{"compound": "Na3TlY4Se2S6", "space_group": "R-3m", "method": "r²SCAN", "unit cell volume (hexagonal axes, Z = 3) [Å³]": 1182, "volume per atom [Å³]": 24.62}